Simulation summary

Task: estimate the DFT-r2SCAN result for Sc4Rh5Ga (P4/mmm).
Answer: unit cell volume 159.0 Å³ and number of atoms in the cell 10

Q: What does PET-MAD-S 1.6 (machine-learned potential) give for MgCu2TiO4 (C2/m)?
A: The volume of the conventional unit cell (Z = 2) is 181.5 Å³.

Q: What does DFT-r2SCAN give for ordered GaP0.5As0.5 (Pm)?
A: The unit-cell volume is 257.4 Å³, the number of atoms in the cell is 12 and the volume per atom is 21.45 Å³.

Q: What does DFT-HSE06 give for FeIr4 (R-3m)?
A: The cell volume (hexagonal axes) is 207.3 Å³, the number of formula units Z is 3 and the volume per atom is 13.82 Å³.

Task: estimate the DFT-r2SCAN result for ScSbSe (P4/nmm).
Answer: cell volume 146.1 Å³, number of atoms in the cell 6 and volume per atom 24.36 Å³

Task: estimate the MACE-MPA-0 (machine-learned potential) result for Cd2Hg4Zn6Te5Se7 (C2).
Answer: cell volume (48 atoms) 1414 Å³ and volume per atom 29.45 Å³

Task: estimate the rev-vdW-DF2 result for Bi2Se (P-3m1).
Answer: cell volume 285.9 Å³, number of atoms in the cell 9 and volume per atom 31.76 Å³

Task: estimate the DFT-PBEsol result for Ta2WMo2 (C2/m).
Answer: cell volume 162.1 Å³ and number of formula units Z 2

Q: What does AM05 give for TaCo2B2 (I4/mmm)?
A: The unit cell volume is 93.53 Å³, the number of atoms in the cell is 10 and the volume per atom is 9.353 Å³.

Q: What does DFT-r2SCAN give for Sr2AuO2Br (R-3m)?
A: The unit cell volume (hexagonal axes) is 417.4 Å³, the number of atoms in the cell is 18 and the volume per atom is 23.19 Å³.

Task: estimate the r2SCAN+rVV10 result for RuBrCl5 (C2/c).
Answer: unit cell volume 709.5 Å³, number of formula units Z 4 and volume per atom 25.34 Å³

Task: estimate the r2SCAN+rVV10 result for MoS4 (P1).
Answer: unit cell volume 467.2 Å³ and number of atoms in the cell 20

Task: estimate the DFT-r2SCAN result for Y2ZnSi2 (P4/mbm).
Answer: unit cell volume 203.1 Å³ and number of formula units Z 2

Q: What does DFT-r2SCAN give for Mg10TlCd (C2)?
A: The unit cell volume (Z = 2) is 532.3 Å³.

Task: estimate the SevenNet-l3i5 (machine-learned potential) result for TaW5 (P-3m1).
Answer: conventional cell volume 98.22 Å³ and number of atoms in the cell 6

Task: estimate the BEEF-vdW result for RuW3Ni2Co2Al8 (Fmmm).
Answer: volume of the conventional unit cell (Z = 4) 864.0 Å³

Q: What does DFT-PBEsol give for Co5Pd3 (Pmm2)?
A: The cell volume V is 97.11 Å³ and the number of atoms in the cell is 8.

Task: estimate the DFT-r2SCAN result for Be35PdO36 (Cm).
Answer: volume of the unit cell (144 atoms) 1015 Å³

Task: estimate the vdW-DF-cx result for NbMoSe4 (Cm).
Answer: volume of the unit cell 251.9 Å³, number of atoms in the cell 12 and volume per atom 20.99 Å³

Q: What does DFT-r2SCAN give for cubic zinc peroxide?
A: The unit cell volume is 116.4 Å³ and the number of formula units Z is 4.

Task: estimate the HSEsol result for Sc5Ga3 (P6_3/mcm).
Answer: volume of the conventional unit cell (Z = 2) 329.3 Å³

Q: What does r2SCAN+rVV10 give for Mo4Cr (I4/m)?
A: The cell volume is 147.5 Å³ and the number of atoms in the cell is 10.

Q: What does r2SCAN+rVV10 give for K2NiO3 (Cmcm)?
A: The conventional cell volume is 347.3 Å³ and the number of formula units Z is 4.

Task: estimate the DFT-PBEsol result for CrFe2Al (P4/mmm).
Answer: unit-cell volume 43.65 Å³ and number of atoms in the cell 4

Q: What does SevenNet-0 (machine-learned potential) give for ZnHfO2F2 (Cm)?
A: The unit cell volume is 139.8 Å³ and the number of formula units Z is 2.

Task: estimate the DFT-PBEsol result for TiNb5Al2 (P-4m2).
Answer: volume of the conventional unit cell (8 atoms) 135.1 Å³

Q: What does PET-OMat-S+D3(BJ) (machine-learned potential) give for CsCl-type cesium fluoride (Pm-3m)?
A: The unit cell volume (2 atoms) is 48.84 Å³ and the volume per atom is 24.42 Å³.

Q: What does DFT-r2SCAN give for Sr2BiTaO6 (P4/mmm)?
A: The unit cell volume (Z = 1) is 151.9 Å³.

Task: estimate the DFT-HSE06 result for CaZn3Se3Te (R3m).
Answer: unit cell volume (hexagonal axes) 659.1 Å³ and number of formula units Z 3

Task: estimate the PET-MAD-S 1.6 (machine-learned potential) result for ordered SnS0.5Se0.5 (P2_1/m) (remark: doubtful: it relaxed to a cell whose proportions differ from the given one's by over 8%).
Answer: cell volume V (8 atoms) 213.9 Å³

Task: estimate the r2SCAN+rVV10 result for MoOBr2I2 (C2/m).
Answer: conventional cell volume (Z = 2) 333.4 Å³

Task: estimate the r2SCAN+rVV10 result for CsBaBi2O6 (Fm-3m).
Answer: unit cell volume 640.0 Å³ and number of atoms in the cell 40